DFT results

Formula	Symmetry	System	Method	Remark	Result
In2Al4O9	P-3c1, no. 165	-	r2SCAN	-	mean net atomic charge of In from Bader analysis 1.96 e; mean net atomic charge of Al from Bader analysis 2.59 e; mean net atomic charge of O from Bader analysis -1.58 e
Rb3GaF6	P-1, no. 2	-	MS0	-	calculated Eg 6.77 eV
ScZrCS	P-6m2, no. 187	-	r2SCAN	-	mean Bader atomic volume of scandium 9.8 Å^3; mean Bader atomic volume of zirconium 12.6 Å^3; mean Bader atomic volume of carbon 16.6 Å^3; mean Bader atomic volume of sulfur 22.5 Å^3
La3NiGa3Sn2	P-62m, no. 189	-	r2SCAN	-	real part of the relative permittivity at 633 nm 0.54; imaginary part of the relative permittivity at 633 nm 27
Ni4Nb2O9	Pbcn	-	r2SCAN+U	-	average phonon frequency of the Ni atoms 222 1/cm; average phonon frequency of the Nb atoms 255 1/cm; average phonon frequency of the O atoms 445 1/cm
RhGa on CdTe(110)	-	-	r2SCAN	-	interface energy E_int 1.01 J m-2
La3Cu3Au	Imm2, no. 44	-	r2SCAN	-	44 component of the elastic stiffness tensor in Voigt notation 13.8 GPa; 55 component of the elastic stiffness tensor in Voigt notation 12.9 GPa; 66 component of the elastic stiffness tensor in Voigt notation 19.6 GPa
Ba5Cr5O14	C2/m, no. 12	-	r2SCAN+U	-	formation energy relative to the convex hull 0.0 meV atom⁻¹; mass per unit volume 5.71 g/cm3
wolframite InTaO4	P2/c	-1% uniaxial strain along [100]	LAK	doubtful	direction-averaged hole mass mh (harmonic mean) 2.128 m_0
Fe5Co4Al	P4/nmm, no. 129	-	r2SCAN	-	enthalpy of formation -0.26 eV/atom
Cs2K2RuO4	C2/m	-	r2SCAN shifted to the HSE06 gap	-	calculated absorption onset relative to the band gap 0.13 eV; optical absorption edge at 10 μm⁻¹ (direct transitions only) 3.59 eV; α at 589 nm (direct transitions only) 1.4 per μm; photovoltaic efficiency limit of a 0.5 μm film from direct optical transitions 8.0 %
Mg2Rh5GaSi2	P4/mbm, no. 127	-	r2SCAN	-	unsigned quadrupole coupling constant (QCC) of Ga 14.1 MHz; highest zero-field quadrupole resonance frequency of the Ga nuclei 7.07 MHz; EFG Vzz (Si) -1.65 ×10²¹ V/m²; η of the EFG at Si 0.57
ZnBe2O3	Cmc21, no. 36	-	r2SCAN	-	K0 197 GPa
Sr3TeS2	Immm, no. 71	nitrogen-on-sulfur substitution	HSE06	-	(+/0) charge transition level above the VBM 0.33 eV; (+/0) charge transition level below the CBM 2.32 eV; (0/-) charge transition level above the VBM 1.14 eV; (0/-) charge transition level below the CBM 1.51 eV
YMg2Cu9	P63/mmc, no. 194	-	r2SCAN	-	mean net atomic charge of Y from Bader analysis 1.71 e; mean net atomic charge of Mg from Bader analysis 1.55 e; mean net atomic charge of Cu from Bader analysis -0.54 e
Hf3NiAl2C	Fd-3m, no. 227	-	r2SCAN	-	abs. cross section per particle volume (small sphere in water, 400–700 nm) 16 μm²/μm³; abs. cross section per particle volume (small sphere in water, 700–1350 nm) 4.1 μm²/μm³
Co3GeAl2	P4/mmm, no. 123	-	LDA	-	magnetic moment 0.17 μ_B/atom
Ti4GeN3	P63/mmc, no. 194	-	r2SCAN	-	K0 225 GPa
KCoRhCl6	C2, no. 5	-	r2SCAN+U+rVV10	-	magnetic moment 0.33 μ_B/atom
BaCu2Zn3	Cmcm	-	r2SCAN	-	Fermi-level density of states 0.48 per eV per atom
Rb3La3PuO8	R-3m, no. 166	-	r2SCAN shifted to the HSE06 gap	-	index of refraction at 589 nm for light polarized perpendicular to the c-axis 1.86; index of refraction along c at a wavelength of 589 nm 1.73
Ag3SnTe4	I-42m, no. 121	-	r2SCAN+rVV10	-	L* value 53; CIELAB a* 5; CIE b* -7; CIE 1976 a,b chroma 9
ZnMnAl4Se8	P-4, no. 81	-	r2SCAN+rVV10	-	electron effective mass m* 0.80 m_0
CaF2	Fm-3m	La on Ca's site next to Y on Ca's site	HSE06	the host may rearrange around La_Ca–Y_Ca(0)	defect magnetic moment μ in the q = 0 state 0 μB